Simulation summary

Task: estimate the r2SCAN+rVV10 result for KSrAsCl$_{6}$ (P312).
Answer: quadrupole coupling size (Sr) 27.1 MHz, highest NQR line (Sr) 4.51 MHz, field gradient Vzz (As) 0.031 ×10²¹ V/m², field gradient's asymmetry (As) 0.00, quadrupole coupling size (As) 0.234 MHz and highest NQR line (As) 0.117 MHz

Q: What does r²SCAN give for Sc$_{2}$Mg$_{2}$Ni$_{3}$ (R$\bar{3}$m)?
A: The quadrupole coupling size (Mg) is 6.94 MHz and the highest NQR line (Mg) is 2.08 MHz.